Computed values

HSE06 predicts that Na₂CaMnAl₂(PO₄)₂(OH)₂F₄ in P1̄, No. 2 has a theoretical energy band gap of 6.05 eV.
r2SCAN predicts that PtRhO4 in P2/m has a reflectivity (450 nm) of 32 %, a reflectivity (550 nm) of 27 %, a reflectivity (633 nm) of 26 % and a reflectivity (650 nm) of 27 %.
r2SCAN with HSE06 band edges gives a S dopant on an O site in monoclinic scandium(III) oxide (Wyckoff site 2a, (x, y, z) = (0, 0, 0), atomic chemical potentials minimizing the defect formation energy) (remark: further charges may be stable) an E_form (EF at midgap) of 1.80 eV.
r2SCAN gives Ru3RhGa4 in Pmmm an unscreened Drude plasma energy of 6.00 eV, a lowest principal unscreened plasma frequency of 5.27 eV, a lowest plasmon energy of 19.71 eV, a solar absorptance αs (opaque) of 40 %, a luminous transmittance of a 10 nm thick film of 36 % and a width of the photon-energy range with hyperbolic dispersion of 0.00 eV.
r2SCAN with HSE06 band edges predicts that a H interstitial in Cd₂(SO₄)(OH)₂ in C2/c, No. 15 (under the most favorable growth conditions for the defect) has an E_f(q = +1, EF = E_VBM) of -1.64 eV and an E_f(q = -1, EF = E_VBM) of 5.77 eV.
r2SCAN+rVV10 gives Pm-3m HfIr3(110) on P4mm PbTiO3(100) a shortest nearest-neighbour distance across the interface of 2.06 angstrom and a dipole potential step across the interface of 0.42 eV.
PBEsol+DMFT gives MnRh₂WO₈ in Cmmm, No. 65 (biaxially strained by -3.6% in the (100) plane) a maximum long-time d-shell magnetic moment in the paramagnetic phase of 2.946 μ_B and a largest instantaneous d-electron local moment of 3.129 μ_B.
r2SCAN+U+rVV10 predicts that Rb6V3Br14 in P3 has a convex hull distance ΔE_hull of 71 meV/atom and a density of 3.67 g/cm3.
r2SCAN predicts that MgP2 in P21/c has an energy spacing of the two uppermost valence bands of 0.00 eV.
r2SCAN gives Na₄HgP₂ in R3̄m, No. 166 (uniaxial strain ∥ [0001]: +0.75%) a directionally averaged hole effective mass (harmonic mean) of 0.831 mₑ, an E(ε) − E(0) of 0.204 meV/atom and a uniaxial stress σ (positive in tension) of 0.384 GPa.
r2SCAN+rVV10 gives KAg₂CeCl₈ in P1̄, No. 2 an a-axis hole effective mass of 0.58 mₑ and a hole effective mass at 18° from [011] of 23 mₑ.
HSE06 predicts that MnGa₂TeO₈ in Cmmm, No. 65 has an electronic part of the relative permittivity (εel) of 4.82, a refractive index (RI) of 2.20, a n_max − n_min of 0.334, a reflectance in the transparent region below the gap of 0.140 and an electronic dipole polarizability of 16.4 Å³ per formula unit.
r2SCAN gives NaAgNpS₃ in P2₁/m, No. 11 a maximum spin moment within an atomic sphere of 2.91 μ_B.
r2SCAN+SOC gives Ba₂TeO₅ in C2/c, No. 15 a hole-band spin splitting of 0.00 meV, a VB spin-splitting coefficient α of 0.00 eV Å, a conduction-band spin splitting Δc of 0.00 meV and a coefficient α of the linear-in-k spin splitting in the conduction band of 0.00 eV Å.
r2SCAN predicts that YbNiIn4 in Cmcm has a DOS(EF) (with SOC) of 0.73 per eV per atom.
PBEsol+DMFT gives Ag2CuAlSe4 in I-4 (+3.6% uniaxial strain along [001], other dimensions held) a maximum long-time d-shell magnetic moment in the paramagnetic phase of 0.025 μ_B, a largest instantaneous d-electron local moment of 0.398 μ_B and a quasi-particle mass in units of the bare band mass of 1.004.